First-principles data

B2 TiRu in Pm-3m was studied in r2SCAN with the coupling to phonons, where its linear specific heat coefficient at the r2SCAN level equals 1.20 mJ/(mol K²).
Ac3Rh2Au2 in Cmmm was studied in r2SCAN with the coupling to phonons, where its linear specific heat coefficient at the r2SCAN level equals 18.12 mJ/(mol K²).
Sc2RuZn in Fm-3m was studied in r2SCAN with the coupling to phonons, where its linear specific heat coefficient at the r2SCAN level equals 5.61 mJ/(mol K²).
Within r2SCAN with the coupling to phonons, KNb4O5F in P4/mmm is found to have a linear specific heat coefficient at the r2SCAN level of 5.72 mJ/(mol K²).
Y2ON in I4_1/amd was studied in r2SCAN with the coupling to phonons, where its linear specific heat coefficient at the r2SCAN level equals 3.20 mJ/(mol K²).
Within r2SCAN with the coupling to phonons, SrAl2Si2 in I4/mmm is found to have a linear specific heat coefficient at the r2SCAN level of 2.14 mJ/(mol K²).
Within r2SCAN with the coupling to phonons, Li4CuBeSi2 in P-6m2 is found to have a linear specific heat coefficient at the r2SCAN level of 3.58 mJ/(mol K²).
Within r2SCAN with the coupling to phonons, Zn8Al in R-3m is found to have a linear specific heat coefficient at the r2SCAN level of 6.61 mJ/(mol K²).
RuIrB4 in Pmm2 was studied in r2SCAN with the coupling to phonons, where its linear specific heat coefficient at the r2SCAN level equals 21.04 mJ/(mol K²).
Within r2SCAN with the coupling to phonons, CaPdSi3 in I4mm is found to have a linear specific heat coefficient at the r2SCAN level of 5.65 mJ/(mol K²).
Pt3Ga in P4/mbm was studied in r2SCAN with the coupling to phonons, where its linear specific heat coefficient at the r2SCAN level equals 7.21 mJ/(mol K²).
Within r2SCAN with the coupling to phonons, ScBeSi2 in I4/mmm is found to have a linear specific heat coefficient at the r2SCAN level of 3.45 mJ/(mol K²).